{"compound": "La₂AgZn₆", "space_group": "Fm3̄m", "method": "r2SCAN meta-GGA", "calculated energy gap [eV]": 0.00}
{"compound": "MnPt₄Zn₃", "space_group": "P4/mmm", "method": "r2SCAN meta-GGA", "bulk modulus [GPa]": 192}
{"compound": "C₁₃H₁₃F₃N₂O₄S", "space_group": "P1̄", "method": "r²SCAN+rVV10 shifted to the HSE06 gap", "n(589 nm, E nearly ⊥ ac)": 1.57, "n (λ = 589 nm, E at 10° to a)": 1.80, "n at 589 nm along the indicatrix axis 9° from the crystallographic c axis": 1.89}
{"compound": "GdInO3", "space_group": "Pnma", "method": "HSE06 hybrid DFT", "calculated energy gap [eV]": 4.23}
{"compound": "Zr₀.₅₄Ta₀.₂₄Ti₀.₂₂O₂.₁₂ glass", "method": "r²SCAN+rVV10", "remark": "a learned potential made the glass; this method failed its lab check; its conductivities tend to be low", "Allen–Feldman thermal conductivity κAF at T = 100 K [W/m·K]": 0.440, "Allen–Feldman thermal conductivity κAF at T = 150 K [W/m·K]": 0.627, "Allen–Feldman thermal conductivity κAF at T = 200 K [W/m·K]": 0.764, "Allen–Feldman thermal conductivity κAF at T = 250 K [W/m·K]": 0.864, "Allen–Feldman thermal conductivity κAF at T = 400 K [W/m·K]": 1.03, "Allen–Feldman thermal conductivity κAF at T = 500 K [W/m·K]": 1.08}
{"compound": "AgMg₆GaSe₈", "space_group": "F4̄3m", "method": "r2SCAN meta-GGA", "mass per unit volume [g/cm^3]": 3.78, "energy relative to competing phases [meV per atom]": 59, "cohesive energy Ec [eV per atom]": 3.44}
{"compound": "Sr₂Pd₅Cu₅", "space_group": "Pmmm", "method": "r2SCAN meta-GGA", "average partial charge on strontium by Bader partitioning [e]": 1.38, "average partial charge on palladium by Bader partitioning [e]": -0.52, "average partial charge on copper by Bader partitioning [e]": -0.04}
{"compound": "InGa5Sb6", "space_group": "P3m1", "method": "r2SCAN meta-GGA", "lattice constant a [Å]": 4.369, "cell length c [Å]": 21.68, "mass per unit volume [g/cm^3]": 5.530, "average distance from each atom to its closest neighbor [Å]": 2.675}
{"compound": "Ti3Mg2", "space_group": "R-3m", "system": "-2.4% biaxial strain in the (0001) plane, other dimensions held", "method": "EAM (force field)", "total energy per atom referenced to zero strain [meV per atom]": 19.40, "average of the two in-plane principal stresses (tension taken as positive) [GPa]": -7.140}
{"compound": "PtTe", "system": "(101)-oriented film, t ≈ 14 Å, outermost Te atoms replaced with O", "method": "SOGGA", "work function [eV]": 5.29}
{"compound": "wurtzite germanium carbide", "method": "HSE06 hybrid DFT", "calculated energy gap [eV]": 3.27}
{"compound": "TiTaMnRu", "space_group": "P4mm", "method": "r2SCAN meta-GGA", "unscreened Drude plasma frequency ħω_p [eV]": 3.83, "unscreened plasma energy (minimum over polarisation directions) [eV]": 3.41, "lowest plasmon energy [eV]": 15.69, "absorptance averaged over the solar spectrum in the opaque limit [%]": 44, "daylight transmittance of a 10 nm film [%]": 10, "hyperbolic window width [eV]": 0.00}
{"compound": "Zr₂Ni₉Al", "space_group": "P4/mmm", "method": "r2SCAN meta-GGA", "volume magnetization μ0M [T]": 0.036, "spin polarization P at the Fermi energy [%]": -76}
{"compound": "TaMo₂O₆", "space_group": "P4₂nm", "method": "r²SCAN+U and HSE06", "remark": "has imaginary modes", "ion-clamped dielectric constant": 7.76, "refractive index (RI)": 2.79, "birefringence Δn": 0.105, "normal-incidence reflectivity from ε∞": 0.222, "high-frequency polarizability α∞ [Å³ per formula unit]": 17.6, "maximum polar LO phonon wavenumber [1/cm]": 797}
{"compound": "BiGaIr₂S₆", "space_group": "P2₁/m", "system": "Ir-on-Ga antisite, growth conditions giving the lowest defect formation energy", "method": "r²SCAN with HSE06 band edges", "remark": "further charges may be stable", "defect formation energy E^f for a mid-gap Fermi level [eV]": 1.87}
{"compound": "MgMnGeO₄", "space_group": "Pnma", "method": "HSE06 hybrid DFT", "ion-clamped dielectric constant": 3.21, "refractive index (RI)": 1.79, "birefringence Δn": 0.036, "normal-incidence reflectivity from ε∞": 0.081, "high-frequency polarizability α∞ [Å³ per formula unit]": 8.25}
{"compound": "CsTl₂AsO₄", "space_group": "Imm2", "method": "r²SCAN shifted to the HSE06 gap", "static refractive index n(0)": 1.95, "ion-clamped dielectric constant": 3.81, "refractive index at 589 nm": 2.01, "long-wavelength birefringence": 0.028, "birefringence Δn at 589 nm": 0.035, "Abbe number": 21}
{"compound": "MgAg₅", "space_group": "R32", "method": "r2SCAN meta-GGA", "CIE L*": 96, "a* coordinate in CIELAB color space": -1, "b*": 4, "C* (CIELAB color)": 4}
{"compound": "Ca₂NiPt₃Ge₄", "space_group": "P4̄m2", "method": "r2SCAN meta-GGA", "bulk modulus [GPa]": 116}
{"compound": "Fe₆Pt₅Ni", "space_group": "Immm", "system": "biaxially strained by +2% in the (100) plane", "method": "DFT (PBEsol)", "d_max from Pt to its first coordination shell [Å]": 2.782, "out-of-plane strain normal to (100) [%]": -2.462}
{"compound": "CrNiP", "space_group": "P-62m", "method": "DFT (PBEsol)", "formation energy [eV per atom]": -0.58}
{"compound": "Ba₂YGaS₅", "space_group": "P1̄", "system": "mobile holes (h⁺)", "method": "r²SCAN with spin–orbit coupling", "Seebeck coefficient (1e+18 cm⁻³ doping, 900 K) [uV/K]": 699, "Seebeck coefficient (1e+19 cm⁻³ doping, 900 K) [uV/K]": 501, "Seebeck coefficient (1e+20 cm⁻³ doping, 900 K) [uV/K]": 306, "Seebeck coefficient (1e+21 cm⁻³ doping, 900 K) [uV/K]": 136}
{"compound": "Ba2PdPt3Al4", "space_group": "P-4m2", "method": "r2SCAN meta-GGA", "average partial charge on barium by Bader partitioning [e]": 1.25, "average partial charge on palladium by Bader partitioning [e]": -1.39, "average partial charge on platinum by Bader partitioning [e]": -2.55, "average partial charge on aluminum by Bader partitioning [e]": 1.63}
{"compound": "Ca3Ni2Ge4", "space_group": "C2/m", "method": "r2SCAN meta-GGA", "average partial charge on calcium by Bader partitioning [e]": 1.42, "average partial charge on nickel by Bader partitioning [e]": -0.63, "average partial charge on germanium by Bader partitioning [e]": -0.75}